Computed values

Bi3Se3O2 (I4/mmm) was studied in MACE-MPA-0+D3(BJ) (machine-learned potential), where its ΔHf equals -0.86 eV per atom.
Within r²SCAN+rVV10, Pb2ZrO5 (P21/c) is found to have a ΔHf of -2.11 eV per atom.
β-KBiSe2 was studied in r²SCAN+rVV10, where its phonon cutoff frequency equals 194 cm⁻¹, its highest LO phonon frequency at Γ equals 194 cm⁻¹, its average phonon frequency equals 106 cm⁻¹, its Debye temperature ΘD based on the mean phonon frequency ⟨ω⟩ equals 204 K, its largest phonon DOS gap equals 0 cm⁻¹ and its phonon zero-point energy EZP equals 19.8 meV per atom.
Within r²SCAN, Na2MgSiO4 (Pc) is found to have a phonon cutoff frequency of 996 cm⁻¹, a highest LO phonon frequency at Γ of 996 cm⁻¹, an average phonon frequency of 408 cm⁻¹, a Debye temperature ΘD based on the mean phonon frequency ⟨ω⟩ of 783 K, a largest phonon DOS gap of 231 cm⁻¹ and a phonon zero-point energy EZP of 75.9 meV per atom.
A Pm dopant on a Ca site in Ca3B2N4 (Pnnm) (site 2a at 0 0 0) was studied in r²SCAN with HSE06 band edges (remark: further charges may be stable), where its free-to-bound emission linewidth at 300 K (hole capture in charge state 0) equals 0.54 eV.
Within r²SCAN+rVV10, non-crystalline Ta0.58Zr0.42O2.29 (remark: a learned potential made the glass; this method failed its lab check; its conductivities tend to be low) is found to have a thermal conductivity at 100 K from Allen-Feldman theory of 0.407 W/m-K, a thermal conductivity at 150 K from Allen-Feldman theory of 0.562 W/m-K, a thermal conductivity at 200 K from Allen-Feldman theory of 0.676 W/m-K, a thermal conductivity at 250 K from Allen-Feldman theory of 0.759 W/m-K, a thermal conductivity at 400 K from Allen-Feldman theory of 0.897 W/m-K and a thermal conductivity at 500 K from Allen-Feldman theory of 0.942 W/m-K.
LiTi8O16 (P1) was studied in r²SCAN+U, where its depth of the other spin channel's band edge below the valence band maximum equals 2.54 eV and its energy of the other spin channel's band edge above the conduction band minimum equals 0.02 eV.
Within HSE, the (100) surface plane of AgInS2 (Pmn21) (10.3 Å film) is found to have a surface electron affinity (EA) of 4.44 eV.
Within r²SCAN, Y10In3Sn3 (P-62m) is found to have a volume of 29.1 Å³ per atom.
Rh6In5Al (Cmmm) was studied in r²SCAN, where its product of resistivity and electron mean free path along the least favourable axis equals 16.2 ×10⁻¹⁶ Ω m².
Within HSE, NaAlSe2 (I4/mcm) is found to have a computed Eg^dir of 3.51 eV and a computed band gap in the presence of spin-orbit coupling of 3.20 eV.
Within r²SCAN+U, CoIn2SnO6 (R3) is found to have an elastic stiffness constant C15 of -3.0 GPa.